First-principles data

| crystal | space group | theory | reflectivity for light of wavelength 450 nm [%] | reflectivity for light of wavelength 550 nm [%] | reflectivity for light of wavelength 633 nm [%] | reflectivity for light of wavelength 650 nm [%] |
|---|---|---|---|---|---|---|
| MoIr₂Si₃ | Pmc2₁ | r²SCAN | 39 | 40 | 43 | 44 |
| GdRh₂In | P4/mmm | r²SCAN | 45 | 55 | 57 | 57 |
| PtAuZn | P2/m | r²SCAN | 55 | 60 | 64 | 65 |
| Ca₂Mg₆Sn₃ | P-62m | r²SCAN | 62 | 56 | 54 | 53 |
| CaAgBi | P6₃/mmc | r²SCAN+rVV10 | 60 | 59 | 54 | 52 |
| Zn₆Ga₁₂Sn | R-3m | r²SCAN | 83 | 84 | 84 | 84 |
| Mg₄Pd₅Bi | P4/mmm | r²SCAN | 55 | 62 | 68 | 69 |
| Y₂PtGa | P2₁/m | r²SCAN | 42 | 55 | 58 | 58 |
| Y₆CuAl₂ | P4₂/mnm | r²SCAN | 49 | 53 | 54 | 54 |
| La₃Pd₂Au₃ | Cmcm | r²SCAN | 43 | 46 | 53 | 53 |
| Sc₃Co₂ | P-3m1 | r²SCAN | 48 | 52 | 52 | 52 |
| Sr₂LaTe₃ | P-3m1 | r²SCAN+rVV10 | 22 | 13 | 9 | 11 |
| RuSbTe | Pmn21 | r²SCAN | 47 | 45 | 42 | 42 |
| Sc₄CON₂ | I4/mmm | r²SCAN | 32 | 30 | 30 | 30 |
| Y₃InSe₂ | Immm | r²SCAN+rVV10 | 37 | 42 | 43 | 43 |
| Sr₄CaB₃N₆ | Im-3m | r²SCAN | 11 | 9 | 5 | 5 |
| MgAlC | R-3m | r²SCAN+rVV10 | 22 | 27 | 35 | 37 |
| AuSn₅Se₄ | I4/mmm | r²SCAN+rVV10 | 61 | 64 | 61 | 61 |
| La₂CoAuC | P4/mmm | r²SCAN | 46 | 54 | 53 | 53 |
| RhPt₂Bi₄ | C2/m | r²SCAN | 57 | 60 | 62 | 63 |
| B2 RhAl | Pm-3m | r²SCAN | 43 | 44 | 47 | 47 |
| YIrPO | P4/nmm | r²SCAN | 38 | 32 | 32 | 32 |
| CrMnCo₂ | I4/mmm | r²SCAN | 62 | 59 | 59 | 59 |
| Sr2Au3Al | Fmmm | r²SCAN | 58 | 58 | 57 | 58 |